DFT results

rhombohedral P2S6Si in R3 by r2SCAN+rVV10 => energy above hull 41 meV/atom, cohesive energy 3.73 eV/atom, density 2.54 g/cm³
CsGaTiO4 in Cm by r2SCAN meta-GGA => distance to the next valence band 0.07 eV
KTaS5 in P21/c, O on S's site, site 4e at 0.2 0.22 0.81 by r2SCAN with HSE06 band edges => unpaired electrons (charge +1) 1, unpaired electrons (charge 0) 0.00, unpaired electrons (charge -2) 0.00
3R-molybdenum diselenide in R3m, (0001) in-plane biaxial strain of +1.2% by PBEsol on HSE06 bands with spin–orbit coupling (remark: doubtful: the differences between the cells may be largely numerical noise or rounding) => hole mobility at 300 K (normal to the strained plane) 104.2 cm²/(V s)
tetragonal Ge3Ni2Zr in I4/mmm, (1 0 1) facet, 7.7 Å thick layer by DFT-LDA => density of states within about 0.2 eV of the Fermi level 0.659 states/eV per atom
tetragonal BiCu2La5 in I4/mcm by r2SCAN meta-GGA => plasma frequency 2.15 eV, rms Fermi velocity 2.47 ×10⁵ m/s, resistivity times mean free path 28.0 ×10⁻¹⁶ Ω m², lowest plasma frequency 2.12 eV, highest plasma frequency 2.16 eV, resistivity times mean free path along best axis 27.9 ×10⁻¹⁶ Ω m²
Na3NiF6 in P21/c by r2SCAN+U => vibrational free energy (50 K) 47 meV/atom, vibrational free energy (100 K) 45 meV/atom, vibrational free energy (200 K) 32 meV/atom, vibrational free energy (298 K) 10 meV/atom, vibrational free energy (600 K) -98 meV/atom, vibrational free energy (1000 K) -298 meV/atom
tetragonal ordered BaZr0.75Ti0.25O3 in P4/mmm, mobile electrons by r2SCAN with spin–orbit coupling => Seebeck coefficient at 300 K (doping 1e+18 per cm³) -476 μV/K, Seebeck coefficient at 300 K (doping 1e+19 per cm³) -278 μV/K, Seebeck coefficient at 300 K (doping 1e+20 per cm³) -90 μV/K
orthorhombic AgIr2Zn4 in Cmmm by HSE06 hybrid DFT => calculated band gap 0.00 eV
P63/mmc C (0001)/P-6m2 InSe (0001) interface by r2SCAN+rVV10 (remark: this method failed a lab check: work of separation) => work of separation 0.28 J/m²
cubic CrMo in Pm-3m by r2SCAN meta-GGA => interband ε2 (0.5 eV) 20, interband ε2 (0.75 eV) 23, interband ε2 (1 eV) 23, interband ε2 (1.25 eV) 34, interband ε2 (1.5 eV) 51, interband ε2 (2 eV) 36
ScNbNi2Sn2 in R3m, electrons by r2SCAN with spin–orbit coupling (remark: The undoped crystal's own electrons and holes change the coefficient by 10 μV/K or more up to 10¹⁹ per cm³ at 600 K and up to 10²⁰ at 900 K, and the second set's often at heavier doping and lower temperature too. Those values hang on the gap, and on giving electrons and holes the same relaxation time. HSE06 gives these bands a gap of 0.60 eV) => Seebeck coefficient at 900 K (doping 1e+18 per cm³) -148 μV/K, Seebeck coefficient at 900 K (doping 1e+19 per cm³) -210 μV/K, Seebeck coefficient at 900 K (doping 1e+20 per cm³) -322 μV/K, Seebeck coefficient at 900 K (doping 1e+21 per cm³) -157 μV/K
La5Cu4GaAl15 in I4mm by r2SCAN meta-GGA => formation energy -0.51 eV per atom
orthorhombic F7Sc2Tl in Cmmm by r2SCAN meta-GGA => volume 14.3 Å³ per atom
cubic AgRhSm2 in Fm-3m, (2 1 1) facet by r2SCAN meta-GGA => surface energy 1.08 J/m²
tetragonal LaSiTi in P4/nmm by r2SCAN meta-GGA => bulk modulus 63 GPa
tetragonal Ba2F2MnSe2 in P-4m2 by r2SCAN shifted to the HSE06 gap => onset of direct absorption at 1 per μm 3.32 eV, calculated onset above band gap 0.11 eV, onset of direct absorption at 10 per μm 3.66 eV, direct absorption at 589 nm 0.00 per μm, efficiency of an ideal solar cell 0.5 μm thick by direct absorption 2.0 %
monoclinic I2O8Pu in P21/c by r2SCAN+rVV10 => site moments (Pu) 1.65 μB
rhombohedral ordered Mg0.5Cd0.5O in R-3m, (0001) in-plane biaxial strain of +2% by MS2 => calculated smallest direct gap 1.997 eV
antiperovskite Ca3SnO in Pm-3m, Ca vacancy, in the growth that favours it most by r2SCAN with HSE06 band edges => formation energy with Fermi level in mid gap 0.47 eV
LaY in R-3m by r2SCAN meta-GGA => volume 34.8 Å³ per atom
TiAs in P63/mmc by r2SCAN meta-GGA => thermal expansion at 300 K (a) 10.5 ppm/K, thermal expansion at 300 K (b) 10.5 ppm/K, thermal expansion at 300 K (c) 7.7 ppm/K
monoclinic AcAgCaTe3 in P21/m, missing tellurium atom (v_Te), 2e (0.75, 0.25, 0.99) by DD-RSH-CAM (remark: further charges may be stable) => transition level above valence band (+2/+1) 0.75 eV, transition level below conduction band (+2/+1) 0.94 eV, transition level above valence band (+1/0) 0.89 eV, transition level below conduction band (+1/0) 0.80 eV
rhombohedral Co3MnO8 in R-3m by r2SCAN+U+rVV10 => highest phonon frequency 706 cm-1, highest longitudinal phonon frequency at gamma 706 cm-1, mean phonon frequency 450 cm-1, Debye temperature of the mean phonon frequency 863 K, widest phonon gap 0 cm-1, zero point energy 83.7 meV/atom
HfZr2Se2Te4 in P1 by HISS => density of states within about 0.4 eV of the Fermi level 0.068 states/eV per atom
cubic CrFe2Mn in F-43m by r2SCAN meta-GGA => plasma frequency 3.49 eV, rms Fermi velocity 3.88 ×10⁵ m/s, resistivity times mean free path 16.9 ×10⁻¹⁶ Ω m², spin polarisation of current 89 %
trigonal C4SiTa2Ti in P3m1, (10-10) in-plane biaxial strain of -1% by vdW-DF-C09 => calculated band gap 0.00 eV
Hf2BiN in P63/mmc by optB88-vdW => density of states within about 0.2 eV of the Fermi level 0.515 states/eV per atom
I4/mmm In (101)/Cmcm ZrSi (001) interface, lattice match 4 by r2SCAN+rVV10 => work of separation 1.71 J/m², shortest distance across 2.68 Å, contact potential 0.392 eV
I4/mcm Zr2Si (211)/I23 Bi12GeO20 (110) interface by r2SCAN+rVV10 => shortest distance across 1.73 Å, interface dipole 0.0554 eV
orthorhombic Ce3RuSn6 in Cmcm, 119Sn nuclear gamma resonance (NGR) spectrum by r2SCAN meta-GGA => mean isomer shift against CaSnO3 or SnO2 2.08 mm/s
amorphous Al57Si43 oxynitride with 12% N by a learned potential => density 2.692 g/cm³, number density 80.151 atoms/nm³, mean coordination of the cations 4.187